DFT results

HSE03 run on Hf4N (Pm-3m, cubic) finished: unit cell volume = 91.57 Å³, number of atoms in the cell = 5
r2SCAN run on CrNi2 (C2/m, monoclinic) finished: unit cell volume = 68.04 Å³, number of formula units Z = 2
r2SCAN run on SrCu2SiTe4 (I222, orthorhombic) finished: unit cell volume (16 atoms) = 475.1 Å³, volume per atom = 29.70 Å³
PBEsol run on WNb4 (C2/m, monoclinic) finished: cell volume V = 170.3 Å³, number of atoms in the cell = 10
HSE06 run on CaCo3B (Pm-3m, cubic) (remark: doubtful) finished: unit cell volume (5 atoms) = 71.56 Å³
HSE06 run on KGaS2 (I-42d) finished: conventional cell volume (Z = 4) = 407.1 Å³, volume per atom = 25.45 Å³
AM05+U run on ordered Ba0.25Sr0.75O (Pm-3m, cubic) finished: unit cell volume = 145.1 Å³, number of atoms in the cell = 8
PET-OMat-S+D3(BJ) (machine-learned potential) run on MgV2I6 (C2/m) finished: volume of the unit cell (18 atoms) = 566.8 Å³
PBE+D3(BJ) run on HfPtS2Se2 (P2/m, monoclinic) finished: unit cell volume = 128.7 Å³, number of atoms in the cell = 6
LDA run on Sr2NiAuN (P4/mmm) finished: unit-cell volume (Z = 1) = 97.58 Å³
r2SCAN run on platinum monogermanide (PtGe) (P2_13, cubic) finished: unit cell volume = 131.9 Å³, number of atoms in the cell = 8
r2SCAN+rVV10 run on carbon diselenide (CSe2) (P4_2/mnm, tetragonal) finished: unit cell volume = 179.6 Å³, number of formula units Z = 2, volume per atom = 29.93 Å³
WC run on ordered Sn0.8Ge0.2 (I4/m, tetragonal) finished: cell volume = 253.8 Å³, number of atoms in the cell = 10
LDA run on ordered Sc0.25In0.75N (P-43m, cubic) finished: conventional cell volume (8 atoms) = 119.6 Å³, volume per atom = 14.95 Å³
vdW-DF-cx run on Na3H2F (P-3m1, trigonal) finished: unit cell volume (Z = 1) = 83.24 Å³
mBEEF run on Ba2ZrTaO6 (Fm-3m, cubic) finished: volume of the conventional unit cell (40 atoms) = 571.6 Å³, volume per atom = 14.29 Å³
PBEsol run on Hf2Zr6ON (Fm-3m, cubic) finished: cell volume (Z = 4) = 725.3 Å³
OFR2 run on TaRhCoCu (F-43m, cubic) finished: cell volume V = 210.0 Å³, number of formula units Z = 4
r2SCAN run on Y2FeGe4 (P21) finished: cell volume (Z = 4) = 543.2 Å³
WC run on Lu3SeP2 (Immm) finished: unit-cell volume = 249.3 Å³, number of formula units Z = 2
r2SCAN run on Pd4Ag2Au5 (P-1, triclinic) finished: cell volume V (Z = 1) = 180.8 Å³
r2SCAN+SOC run on Ti2MoC2Si (P3m1, trigonal) finished: cell volume = 143.3 Å³, number of formula units Z = 2
PBEsol run on rocksalt tantalum carbide (Fm-3m, cubic) finished: cell volume (8 atoms) = 87.61 Å³
PET-OMAD-S (machine-learned potential) run on Sc6ZnGeN8 (P-42m, tetragonal) finished: unit cell volume = 215.8 Å³, number of formula units Z = 1
PBEsol run on CaPt2Sb2 (P4/nmm, tetragonal) finished: volume of the unit cell = 223.5 Å³, number of atoms in the cell = 10, volume per atom = 22.35 Å³
r2SCAN+D3(BJ) run on C18H16N4O2 (P-1) finished: unit cell volume = 356.2 Å³, number of atoms in the cell = 40
r2SCAN run on KCaP3O9 (P-6c2, hexagonal) finished: unit cell volume = 419.2 Å³, number of atoms in the cell = 28
mBEEF run on La4Tl2O (I4/mmm) finished: unit cell volume (Z = 2) = 415.9 Å³, volume per atom = 29.71 Å³
optB86b-vdW run on Sc5Si3 (P6_3/mcm, hexagonal) finished: cell volume V (Z = 2) = 309.3 Å³
r2SCAN run on V2NiH6 (P2_1/m, monoclinic) finished: cell volume V (Z = 2) = 118.8 Å³
PBEsol run on CrPd2 (Fmmm) finished: volume of the unit cell (12 atoms) = 165.6 Å³
LDA run on XeF2 (I4/mmm) finished: volume of the conventional unit cell = 109.9 Å³, number of atoms in the cell = 6